At the r2SCAN+U level, MnNi2Ac3O9 (space group No. 164) shows a nickel electric field gradient (Vzz) of -0.14 ×10²¹ V/m², an asymmetry parameter of the electric field gradient at Ni of 0.00, a magnitude of the Ni quadrupole coupling constant of 0.562 MHz, a Ni NQR frequency ν_NQR (highest line) of 0.281 MHz, a manganese electric field gradient (Vzz) of -0.10 ×10²¹ V/m² and an asymmetry parameter of the electric field gradient at Mn of 0.00.

According to DFT-r2SCAN, CrW5V6 (space group No. 71) has a chromium electric field gradient (Vzz) of -0.15 ×10²¹ V/m², an asymmetry parameter of the electric field gradient at Cr of 0.44, a magnitude of the Cr quadrupole coupling constant of 0.538 MHz and a Cr NQR frequency ν_NQR (highest line) of 0.277 MHz.

According to r2SCAN+U, Mn3LaBa4O12 (space group No. 166) has a lanthanum electric field gradient (Vzz) of -14.9 ×10²¹ V/m², an asymmetry parameter of the electric field gradient at La of 0.00, a magnitude of the La quadrupole coupling constant of 74.2 MHz and a La NQR frequency ν_NQR (highest line) of 15.9 MHz.

At the r2SCAN+U level, CoSrBaF6 (space group No. 163) shows a barium electric field gradient (Vzz) of -0.66 ×10²¹ V/m², an asymmetry parameter of the electric field gradient at Ba of 0.00, a magnitude of the Ba quadrupole coupling constant of 3.74 MHz, a Ba NQR frequency ν_NQR (highest line) of 1.87 MHz, a strontium electric field gradient (Vzz) of 7.61 ×10²¹ V/m² and an asymmetry parameter of the electric field gradient at Sr of 0.00.